Calculated properties

r2SCAN meta-GGA gives hexagonal Zn3CuPd2Hf3 [No. 189] a modulus of elasticity in shear of 49.5 GPa, an elastic modulus (E) of 133 GPa, a Poisson ratio (ν) of 0.35, a crystal density of 11.3 g/cm³, a bulk modulus of elasticity of 144 GPa and a universal anisotropy of 1.6.
r²SCAN+rVV10 with HSE06 band edges gives Fe incorporated on the Mo sublattice in 3R-molybdenum diselenide a ZPL (e⁻ capture at q = 0) of 0.78 eV, a Franck–Condon shift for electron capture at charge 0 of 0.09 eV, an average vibrational quantum for electron capture by a centre of charge 0 of 20 meV, a lower bound on the Huang–Rhys factor S for electron capture in charge state 0 of 4.4, a classical electron capture barrier ΔE_b (initial charge 0) of 1.36 eV and an E_em (radiative e⁻ capture, initial charge 0) of 0.69 eV.